DFT results

- SnS2(0001)/AgAlTe2(101) stack: r2SCAN+rVV10 with HSE06 band edges VBM of SnS2 relative to AgAlTe2 -1.64 eV, CBM of SnS2 relative to AgAlTe2 -1.32 eV